{"compound": "LaPtIn₃", "space_group": "I4mm", "method": "r2SCAN+D3(BJ)-ATM+SOC", "conventional cell volume [Å³]": 245.1, "number of atoms in the cell": 10}
{"compound": "TaNbSiGe", "space_group": "Pmm2", "method": "HSE", "conventional cell volume [Å³]": 65.06, "number of formula units Z": 1, "volume per atom [Å³]": 16.27}
{"compound": "BaPdAgBiSb", "space_group": "Pma2", "method": "PET-OMat-S (machine-learned potential)", "conventional cell volume (20 atoms) [Å³]": 545.4}
{"compound": "La₃Sn₇", "space_group": "Cmmm", "method": "GGA-PBEsol", "conventional cell volume [Å³]": 548.0, "number of formula units Z": 2, "volume per atom [Å³]": 27.40}
{"compound": "Magnéli phase tetratitanium heptoxide", "method": "revTPSS", "conventional cell volume [Å³]": 233.0, "number of atoms in the cell": 22, "volume per atom [Å³]": 10.59}
{"compound": "CdHg₂ZnTe₄", "space_group": "Cm", "method": "GGA-PBEsol", "conventional cell volume [Å³]": 522.4, "number of formula units Z": 2, "volume per atom [Å³]": 32.65}
{"compound": "TiTaAuC", "space_group": "R3m", "method": "r²SCAN", "conventional cell volume (hexagonal axes) [Å³]": 171.9, "number of formula units Z": 3, "volume per atom [Å³]": 14.32}
{"compound": "Hg₃BiClI₂", "space_group": "Pm", "method": "r²SCAN", "conventional cell volume [Å³]": 264.3, "number of atoms in the cell": 7}
{"compound": "Cu₂Pt", "space_group": "Fd3̄m", "method": "PET-OMat-S (machine-learned potential)", "conventional cell volume [Å³]": 311.6, "number of atoms in the cell": 24, "volume per atom [Å³]": 12.98}
{"compound": "Hg2SnSe4", "space_group": "I-42m", "method": "r²SCAN", "conventional cell volume (Z = 2) [Å³]": 419.7}
{"compound": "Ba₂Au", "space_group": "Amm2", "method": "PET-OMat-S (machine-learned potential)", "conventional cell volume (Z = 2) [Å³]": 274.3}
{"compound": "lanthanum aluminate", "space_group": "P1̄", "method": "r²SCAN", "conventional cell volume [Å³]": 417.9, "number of formula units Z": 6}
{"compound": "platinum monogermanide", "space_group": "R3̄m", "method": "r²SCAN", "conventional cell volume (hexagonal axes) [Å³]": 211.1, "number of formula units Z": 6}
{"compound": "FeNiRhZn", "space_group": "F4̄3m", "method": "r²SCAN", "conventional cell volume (16 atoms) [Å³]": 200.3}
{"compound": "KCuSe", "space_group": "Pnma", "method": "GGA-PBE", "conventional cell volume [Å³]": 405.1, "number of formula units Z": 4, "volume per atom [Å³]": 33.76}
{"compound": "In2SeS", "space_group": "P-6m2", "method": "revPBE+D3(BJ)", "conventional cell volume [Å³]": 215.6, "number of formula units Z": 2, "volume per atom [Å³]": 26.95}